Simulation summary

Compound, Space group, System, Method, Remark, Result
MgHgS₂, #12, -, WC, -, electron effective mass 0.42 m_0
Be₂Si₂As₃P, #5, -, DFT (r2SCAN), -, static dielectric constant 10.4
Co₃Mn₃Ti₂O₁₆, #8, -, hybrid DFT (HSE06), -, calculated band-gap energy 2.70 eV
C₆H₆N₄O₃Pb, #2, hole-type charge carriers, HSE06 + spin-orbit coupling, -, thermoelectric power at 600 K and a carrier density of 1e+18 cm⁻³ 749 μV K⁻¹; thermoelectric power at 600 K and a carrier density of 1e+19 cm⁻³ 550 μV K⁻¹; thermoelectric power at 600 K and a carrier density of 1e+20 cm⁻³ 351 μV K⁻¹; thermoelectric power at 600 K and a carrier density of 1e+21 cm⁻³ 147 μV K⁻¹
rhombohedral RbSmO₂ (0001)/orthorhombic GeS (100) heterointerface, -, -, r²SCAN+rVV10 with HSE06 band edges, 4f levels left out, valence band step from GeS to RbSmO₂ 0.824 eV; conduction band step from GeS to RbSmO₂ 4.02 eV
BaGeSi₃O₉, #188, CB electrons, r²SCAN + spin-orbit coupling, -, thermoelectric power at 900 K and a carrier density of 1e+18 cm⁻³ -561 μV K⁻¹; thermoelectric power at 900 K and a carrier density of 1e+19 cm⁻³ -364 μV K⁻¹; thermoelectric power at 900 K and a carrier density of 1e+20 cm⁻³ -179 μV K⁻¹
CrHfTiO₆, #102, -, r²SCAN + spin-orbit coupling, -, orbital moment of Cr for c-axis magnetisation -0.033 Bohr magnetons; chromium orbital moment m_orb for S ∥ a -0.035 Bohr magnetons
CsKMgCl₄, #11, -, r²SCAN+rVV10, -, "conduction-band density-of-states effective mass 0.42 m_0; effective density of states in the conduction band at 300 K 6.8e+18 per cm³; energy separation to the next conduction band 1.46 eV; mh* 2.3 m_0; m*_DOS,h 6.0 m_0; effective density of states in the valence band at 300 K 3.7e+20 per cm³"
ZrPdZn, #189, -, DFT (r2SCAN), -, bare plasma frequency ωpl 3.39 eV; Fermi velocity vF (rms) 3.60 ×10⁵ m/s; ρλ 16.4 ×10⁻¹⁶ Ω m²; lowest Drude plasma frequency 2.68 eV; ħω_p (max) 4.49 eV; figure of merit ρλ along the optimal transport axis 10.2 ×10⁻¹⁶ Ω m²
Ba₃LaPt₂O₉, #15, -, DFT (r2SCAN), -, calculated SOC-corrected band gap 0.00 eV
SrPdGa₂, #166, -, DFT (LDA), doubtful: it includes the strain energy of another functional's geometry, formation enthalpy -0.61 eV atom⁻¹
Y3RhPt2ZnIn2, Amm2, -, DFT (r2SCAN), -, 4d orbital population per Y atom (occupied states) 2.1; normalized first moment of the occupied Y 4d projected density of states about EF -2.64 eV; 4d orbital population per Rh atom (occupied states) 8.6; normalized first moment of the occupied Rh 4d projected density of states about EF -2.26 eV; 5d orbital population per Pt atom (occupied states) 9.0; normalized first moment of the occupied Pt 5d projected density of states about EF -3.47 eV
half-Heusler TmAuSn, -, -, DFT (r2SCAN), -, C11 150 GPa; C12 67.0 GPa; C44 56.2 GPa
LaCu₄Al(201), #65, -, DFT (r2SCAN), -, work function 3.51 eV
CoSbAsO₆, #163, -, r²SCAN+U, -, mean force-constant self-term for Co 120 N/m; mean force-constant self-term for Sb 625 N/m; mean force-constant self-term for As 564 N/m; mean force-constant self-term for O 264 N/m
Fe₁₁Co₇Al₂, #123, -, DFT (r2SCAN), -, average volume per atom 11.5 Å^3/atom